First-principles data

LDA predicts that HfSe4Ti (space group P2/m, #10) (at p = 1 GPa) has an average DOS within approximately ±0.2 eV of the Fermi level of 0.245 states/eV per atom.

WC gives CoNi2Pd (space group P4/mmm, #123) an average DOS within approximately ±0.2 eV of the Fermi level of 1.079 states/eV per atom, a Fermi-surface average of v_F of 3.193 10⁵ m/s, a spin polarization near E_F of -66.75 % and a maximum spin magnetic moment on a single atom of 1.861 μB.

PBEsol predicts that Pb3Ge5 (space group Amm2) has an average DOS within approximately ±0.2 eV of the Fermi level of 0.207 states/eV per atom.

PBEsol gives Mo3Ru2 (space group R-3m, #166) an average DOS within approximately ±0.2 eV of the Fermi level of 0.844 states/eV per atom.

mBEEF predicts that AgInSn (space group P63mc) has an average DOS within approximately ±0.2 eV of the Fermi level of 0.442 states/eV per atom.

LDA predicts that Pt3Rh2Zn3 (space group C222, #21) has an average DOS within approximately ±0.2 eV of the Fermi level of 0.845 states/eV per atom.

HSE06 predicts that BInZr2 (space group R-3m, #166) has an average DOS within approximately ±0.2 eV of the Fermi level of 0.425 states/eV per atom and a Fermi-surface average of v_F of 5.743 10⁵ m/s.

PBEsol predicts that In2Mg2PdPtZr2 (space group P-4m2, #115) has an average DOS within approximately ±0.2 eV of the Fermi level of 0.369 states/eV per atom.

r2SCAN gives TiNb6Pb (space group Amm2) (on the lattice of TiNb6Ga) an average DOS within approximately ±0.2 eV of the Fermi level of 0.948 states/eV per atom.

LDA predicts that Au2Sr (space group Fd-3m, #227) has an average DOS within approximately ±0.2 eV of the Fermi level of 0.646 states/eV per atom.

AM05 predicts that RhCu4Al3 (space group P3m1) has an average DOS within approximately ±0.2 eV of the Fermi level of 0.359 states/eV per atom.

r²SCAN+SOC predicts that Bi4HgSi2Zn (space group I-4, #82) has an average DOS within approximately ±0.2 eV of the Fermi level of 0.092 states/eV per atom.